First-principles data

With PBEsol, we obtain for TaV2Si6 in C222 a density of states N(E) averaged over approximately E_F ± 0.2 eV of 0.493 states/eV per atom, a Voigt–Reuss–Hill shear modulus of 151.7 GPa, a Hill Young's modulus E_H of 359.2 GPa, a Poisson's ratio (Hill) of 0.184, a polycrystalline longitudinal sound velocity of 7.857 km/s and an aggregate shear-wave velocity V_S of 4.892 km/s.
Calculations on monoclinic In₂Ga₂SSe₃ in No. 6 (-3% equibiaxial strain in (001)) with PET-OMat-S+D3(BJ) (machine-learned potential) yield a frequency of the lowest Γ-point optical mode (negative values denote imaginary frequencies) of 44.75 1/cm.
Calculations on SrPtGa in Pnma with r2SCAN yield a crystallographic density D_x of 8.92 g cm⁻³, a formation energy ΔE_cp relative to the most competing phases of 50 meV atom⁻¹, a cohesive energy per atom of 4.31 eV per atom and a N(E_F) of 0.77 per eV per atom.
Calculations on TlBaTaS4 in Pnma with r2SCAN+rVV10 yield an energy above the convex hull of 0.0 meV atom⁻¹, a cohesive energy per atom of 5.04 eV per atom, a crystallographic density D_x of 5.40 g cm⁻³ and a formation energy per atom including spin-orbit coupling of -1.410 eV per atom.
Calculations on monoclinic LiAc₂PdO₆ (lithium actinium palladium oxide) in No. 14 with r2SCAN yield a N(E_F) with SOC of 0.64 per eV per atom.
With r2SCAN, we obtain for triclinic Ba₃Pb₂SbO₉ in No. 2 a PDOS(E_F) of barium 5d orbitals per eV per atom of Ba of 0.005, a PDOS(E_F) of lead 6s orbitals per eV per atom of Pb of 0.21, a PDOS(E_F) of lead 6p orbitals per eV per atom of Pb of 0.017, a PDOS(E_F) of antimony 5s orbitals per eV per atom of Sb of 0.033, a PDOS(E_F) of antimony 5p orbitals per eV per atom of Sb of 0.042 and a PDOS(E_F) of oxygen 2p orbitals per eV per atom of O of 0.065.
With r2SCAN, we obtain for Nb2Cr3Al in R-3m an average volume of niobium atoms by Bader partitioning of 15.7 Å^3, an average volume of chromium atoms by Bader partitioning of 14.8 Å^3 and an average volume of aluminum atoms by Bader partitioning of 8.8 Å^3.
With GW (G0W0@r2SCAN), we obtain for rhombohedral K₄CdP₂ (potassium cadmium phosphide) in No. 166 a calculated electronic band gap of 2.0 eV.
With r2SCAN shifted to the HSE06 gap+SOC, we obtain for PbLa2Br2 in P-3m1 a calculated absorption onset relative to the band gap of 0.48 eV, a photon energy hν at the 10 per micron onset of direct absorption of 0.91 eV, an α at 589 nm (direct transitions only) of 25 per μm and a photovoltaic efficiency limit of a 0.5 μm film from direct optical transitions of 1.4 %.
With r2SCAN+U, we obtain for monoclinic Mg₂CoTa₂O₈ (magnesium cobalt tantalum oxide) in No. 15 a crystallographic density D_x of 6.18 g cm⁻³ and a formation energy ΔE_cp relative to the most competing phases of 44 meV atom⁻¹.
With r2SCAN, we obtain for monoclinic intermetallic Y₃Pd₃Al₈ in No. 12 a PDOS(E_F) of yttrium 4d orbitals per eV per atom of Y of 0.56, a PDOS(E_F) of palladium 4d orbitals per eV per atom of Pd of 0.15 and a PDOS(E_F) of aluminum 3p orbitals per eV per atom of Al of 0.23.
Calculations on monoclinic intermetallic Fe₂Pd₆Au in No. 12 with r2SCAN yield a heat of formation of -0.1 eV per atom.
With LAK, we obtain for rhombohedral YAlCO in No. 166 (under uniaxial strain of -2.4% in the [112̄0] direction, other dimensions fixed) a calculated electronic band gap of 0.8 eV.
With r2SCAN with HSE06 band edges, we obtain for Cl on O's site in hexagonal Li2O2 in P63/mmc (in equilibrium with the phases into which the crystal would decompose) a defect formation energy with E_F halfway between the VBM and CBM of 2.57 eV.
With r2SCAN, we obtain for Nb3Ru4Sn in Pmma an average volume of niobium atoms by Bader partitioning of 13.2 Å^3, an average volume of ruthenium atoms by Bader partitioning of 17.9 Å^3 and an average volume of tin atoms by Bader partitioning of 16.1 Å^3.
Calculations on monoclinic GaMoTe₂ (gallium molybdenum telluride) in No. 12 with r2SCAN+rVV10 yield a heat of formation of -0.3 eV per atom.